Computed values

We ran r²SCAN on Zr$_4$C$_2$TeSe (P$\bar{6}$m2) and found that its cell volume V is 138.8 Å³ and its number of formula units Z is 1. We ran r²SCAN on Ag$_7$Cu$_2$ (I4/mmm) and found that its volume of the conventional unit cell is 287.6 Å³, its number of formula units Z is 2 and its volume per atom is 15.98 Å³.